First-principles data

formula  space group  case  method  remark  result
ZnAlAsSe  R3m  zinc monovacancy (V_Zn), in the growth that favours it most  r2SCAN with HSE06 band edges  further charges may be stable  formation energy at the VBM for charge state -1 2.41 eV; formation energy at the VBM for charge state -2 3.71 eV
barium scandium tin oxide Ba3ScSn2O9  P-3m1  -  r2SCAN  -  ΔE_f -2.72 eV atom⁻¹